Calculated properties

Pb3Si5 in P3m1 by DFT (PBE) -> cell volume (8 atoms) 218.9 Å³, volume per atom 27.36 Å³
Sr4ZnCdO6 in C2/m by mBEEF -> volume of the conventional unit cell (24 atoms) 384.6 Å³, volume per atom 16.02 Å³
zinc-blende cadmium telluride by DFT-LDA -> unit cell volume 260.8 Å³, number of formula units Z 4
ilmenite-type zinc metastannate in R-3 by r2SCAN meta-GGA -> conventional cell volume (hexagonal axes) 343.8 Å³, number of atoms in the cell 30
monoclinic SnIrTe4 in C2/m by PET-OMAD-S (machine-learned potential) -> volume of the conventional unit cell 321.2 Å³, number of formula units Z 2
tetragonal LiHCl2 in P-421m by r²SCAN+rVV10 -> cell volume (Z = 2) 142.1 Å³, volume per atom 17.76 Å³
hexagonal Fr3OI in P63/mmc by DFT (PBEsol) -> volume of the unit cell (Z = 2) 411.9 Å³, volume per atom 41.19 Å³
monoclinic Pd3K2S6 in C2/m by r²SCAN+rVV10 -> unit-cell volume 468.8 Å³, number of atoms in the cell 22, volume per atom 21.31 Å³
TiWIrAl3 in Amm2 by r2SCAN meta-GGA -> unit cell volume 177.9 Å³, number of atoms in the cell 12
tetragonal Ti2Zr3Mg in P4/mmm by r2SCAN meta-GGA -> unit-cell volume 127.6 Å³, number of atoms in the cell 6
LaMgPt2 in R-3m by r2SCAN meta-GGA -> volume of the unit cell (hexagonal axes) 258.8 Å³, number of formula units Z 3
CaMgAsI in Pmm2 by PET-MAD-S 1.6 (machine-learned potential) -> conventional cell volume 145.2 Å³, number of atoms in the cell 4, volume per atom 36.31 Å³
half-Heusler LuNiSb in F-43m by AM05 -> unit-cell volume 234.3 Å³, number of atoms in the cell 12, volume per atom 19.53 Å³
LuYAl2O6 in R32 by PET-MAD-S 1.6 (machine-learned potential) -> volume of the unit cell (hexagonal axes) 299.5 Å³, number of atoms in the cell 30
Hf4CO3 in Pm-3m by DFT (PBEsol) -> volume of the conventional unit cell 93.43 Å³, number of atoms in the cell 8
TaNi2Cu in Pmmm by OFR2 -> unit cell volume 49.55 Å³, number of formula units Z 1, volume per atom 12.39 Å³
Tl2CaGeBr6 in R3 by r²SCAN+rVV10 -> unit cell volume (hexagonal axes) 984.0 Å³, number of formula units Z 3, volume per atom 32.80 Å³
tetragonal Bi2PbTe4 in I-4m2 by MACE-MPA-0 (machine-learned potential) -> unit cell volume (14 atoms) 514.2 Å³
monoclinic IrSeI in C2/m by r²SCAN+rVV10 -> unit cell volume (Z = 4) 303.4 Å³
monoclinic BiSbSe3 in Cm by CHGNet 0.3.0+D3(BJ) (machine-learned potential) -> unit cell volume (Z = 4) 518.6 Å³
spinel magnesium orthogermanate by r²SCAN+rVV10 -> unit cell volume 557.2 Å³, number of atoms in the cell 56
monoclinic HgNb2Cl6 in C2/m by r²SCAN+D3(BJ) -> cell volume V (18 atoms) 426.8 Å³
rhombohedral NiCoGeSi3 in R3m by r2SCAN meta-GGA -> volume of the conventional unit cell (hexagonal axes, 18 atoms) 236.6 Å³
ZnGeBr6 in C2/c by r2SCAN meta-GGA -> volume of the unit cell 1184 Å³, number of formula units Z 4